Simulation summary

formula  space group  functional  unit cell volume [Å³]  number of formula units Z  volume per atom [Å³]
ZnGe$_2$MoO$_8$  P2  r²SCAN  119.9  1  9.990